Simulation summary

Task: estimate the DFT-PBEsol result for tetragonal NbSbP2O10 [P4mm] (+1.6% equibiaxial strain in (001), other strain components zero).
Answer: strain energy 7.381 meV per atom and mean in-plane stress σ∥ (positive = tensile) 6.103 GPa